Calculated properties

SrSiF₆ (R3̄m, rhombohedral) by the RPA on formation and cohesion (on r2SCAN's orbitals) → cohesive energy E_coh from ACFDT-RPA 5.04 eV/atom, ACFDT-RPA formation energy -3.75 eV/atom
titanium rhodium boride Ti₂Rh₆B (Fm3̄m, cubic) by the RPA on formation and cohesion (on r2SCAN's orbitals) → cohesive energy E_coh from ACFDT-RPA 6.09 eV/atom